Calculated properties

| Crystal | Space group | Functional | Result |
|---|---|---|---|
| thallium hexachlorostannate (Tl2SnCl6) | Fm-3m | DFT-PBE | conventional cell volume 1085 Å³; number of formula units Z 4 |
| Ti2CSn | C2/m | BEEF-vdW | conventional cell volume 122.4 Å³; number of atoms in the cell 8 |
| SrCaPt2P2 (strontium calcium platinum phosphide) | P-3m1 | r2SCAN+rVV10 | conventional cell volume 124.2 Å³; number of formula units Z 1 |
| PdSb32O47 | P1 | r2SCANh | conventional cell volume (Z = 1) 1384 Å³ |
| K2LiInF6 | Fm-3m | DFT-r2SCAN | conventional cell volume 552.8 Å³; number of atoms in the cell 40 |
| PbZrS3 (lead zirconium sulfide) | Cm | rev-vdW-DF2 | conventional cell volume (10 atoms) 246.5 Å³ |
| ZrHf2TiSe8 (zirconium hafnium titanium selenide) | C222 | DFT-PBE | conventional cell volume 626.2 Å³; number of formula units Z 2 |
| ZnCd3S2Te2 | Cm | vdW-DF3-opt1 | conventional cell volume 440.3 Å³; number of formula units Z 2; volume per atom 27.52 Å³ |